First-principles data

According to DFT-r2SCAN, orthorhombic La2RuIn (space group Amm2, #38) has a free-carrier plasma energy without interband screening of 3.34 eV, a smallest eigenvalue of the unscreened plasma frequency tensor of 2.45 eV, a lowest-energy plasmon of 10.64 eV, a −ε_1/ε_2 at 633 nm of 0.02, a solar energy absorption of an opaque layer of 42 % and a luminous transmittance of a 10 nm thick film of 21 %.
According to r2SCAN+rVV10, MgB2(10-10) on InGaAs2(112) [zincblende (110)] has a shortest interfacial contact distance of 2.03 Å and an interfacial dipole shift of 0.15 eV.